Calculated properties

Compound, Symmetry, Functional, Remark, Result
calcium lanthanum platinum germanide CaLa2PtGe2, "Cmcm, No. 63", r2SCAN, -, unit-cell volume 624.7 Å³; number of formula units Z 4
potassium lithium telluride KLiTe, "P4/nmm, No. 129", PBEsol, -, unit cell volume 174.7 Å³; number of formula units Z 2
TiSi4C5, "Imm2, No. 44", PBEsol, -, cell volume 216.9 Å³; number of atoms in the cell 20; volume per atom 10.84 Å³
AgZn3C4O12, "C2, No. 5", r2SCAN, -, cell volume V (Z = 2) 406.4 Å³
Mo-Al compound MoAl3, "P63/mmc, No. 194", EAM (force field), -, unit cell volume (8 atoms) 137.9 Å³; volume per atom 17.24 Å³
CuGa2PS2, I-4m2, revTPSS, -, conventional cell volume (Z = 2) 231.2 Å³; volume per atom 19.27 Å³
Cd6Zn2SSe7, P3m1, r2SCAN, -, unit-cell volume 429.6 Å³; number of atoms in the cell 16
Zn3Cd2SSe4, "R3m, No. 160", r2SCAN+rVV10, -, cell volume (hexagonal axes) 721.8 Å³; number of formula units Z 3
tantalum cobalt phosphide TaCoP, "Pnma, No. 62", r2SCAN, -, volume of the conventional unit cell (Z = 4) 150.2 Å³
Ag-Cu-Ni-Bi compound AgCu4NiBi2, "Pm, No. 6", PBEsol, -, unit-cell volume 128.8 Å³; number of formula units Z 1; volume per atom 16.09 Å³
vanadium niobium carbide VNbC, "R3m, No. 160", optB88-vdW, -, "unit cell volume (hexagonal axes, Z = 3) 115.0 Å³; volume per atom 12.78 Å³"
MgCd2Zn3Te6, Pmm2, r2SCAN, -, unit-cell volume (Z = 1) 378.7 Å³; volume per atom 31.56 Å³
NiAu2, I4/mmm, MACE-MPA-0 (machine-learned potential), -, cell volume (6 atoms) 94.17 Å³; volume per atom 15.69 Å³
zirconium molybdenum tin sulfide ZrMoSn2S8, "C2/m, No. 12", PBEsol, -, unit cell volume 539.1 Å³; number of atoms in the cell 24; volume per atom 22.46 Å³
MoPt, Pmma, PET-OMat-S (machine-learned potential), -, volume of the conventional unit cell 61.42 Å³; number of atoms in the cell 4
gold arsenide AuAs, "P42/mmc, No. 131", r2SCAN, -, unit-cell volume 96.96 Å³; number of atoms in the cell 4
h-BN, -, LDA, -, unit cell volume (4 atoms) 35.02 Å³
GeSi7, "P-43m, No. 215", Tersoff (force field), -, cell volume 162.7 Å³; number of formula units Z 1
AlYPAs, "Cc, No. 9", r2SCAN, -, unit cell volume 358.9 Å³; number of formula units Z 4
magnesium cadmium oxide Mg4CdO5, "C2/m, No. 12", r2SCAN, -, conventional cell volume 202.4 Å³; number of formula units Z 2
Sn3NO4F3, R3, WC, -, unit cell volume (hexagonal axes) 553.3 Å³; number of atoms in the cell 33; volume per atom 16.77 Å³
Hf2Nb2WC5, R-3m, PBEsol, -, unit-cell volume (hexagonal axes) 337.8 Å³; number of atoms in the cell 30
zinc indium aluminum selenide ZnInAlSe4, "I-4, No. 82", r2SCAN+rVV10, -, unit cell volume (14 atoms) 352.2 Å³; volume per atom 25.16 Å³
InAl3N2PAs, "P1, No. 1", CHGNet 0.3.0 (machine-learned potential), -, cell volume 135.3 Å³; number of atoms in the cell 8; volume per atom 16.91 Å³
scandium indium nitride ScInN, "R-3m, No. 166", r2SCAN, -, volume of the unit cell (hexagonal axes) 351.9 Å³; number of formula units Z 6; volume per atom 19.55 Å³
sodium cobalt silicide NaCoSi, "P4/nmm, No. 129", r2SCAN, -, cell volume 102.0 Å³; number of atoms in the cell 6
tin oxide Sn5O9, "P2/m, No. 10", r2SCAN, -, unit cell volume (Z = 4) 736.4 Å³
bismuth selenide BiSe2, "C2/m, No. 12", rev-vdW-DF2, -, cell volume V (Z = 8) 666.5 Å³
Si-III, -, r2SCAN, -, unit cell volume (16 atoms) 293.8 Å³
CuYb2Ge4O12, "P-1, No. 2", r2SCAN, -, unit cell volume (19 atoms) 245.3 Å³
silver aluminum gallium telluride Ag2AlGaTe4, "P21, No. 4", HSE06, -, unit cell volume 487.5 Å³; number of formula units Z 2
indium sulfide InS, "Pnnm, No. 58", PBEsol+D3, doubtful: it relaxed to a cell whose proportions differ from the given one's by over 8%, unit-cell volume (Z = 4) 180.0 Å³